First-principles data

## SnGeS₂ in Pmc2₁
G₀W₀@r2SCAN results
lowest direct r2SCAN+G0W0 bandgap: 2.00 eV
offset of the smallest direct gap above the band gap in G0W0 starting from r2SCAN: 0.46 eV

## IrGeAs in Pmn21
r²SCAN results
average volume per atom: 17.1 Å³/atom